compound; symmetry; functional; result
Ga₃AlSb₃As; Cm, monoclinic; HISS; "volume of the unit cell 430.3 Å³; number of formula units Z 2"
Ge; -; WC; "unit cell volume (8 atoms) 184.1 Å³; volume per atom 23.01 Å³"
Ta₃AlC; Pm3̄m, cubic; r2SCAN; "unit cell volume 77.80 Å³; number of formula units Z 1; volume per atom 15.56 Å³"
NaIBr₂; C2/m, monoclinic; AM05; "volume of the conventional unit cell 316.6 Å³; number of formula units Z 2"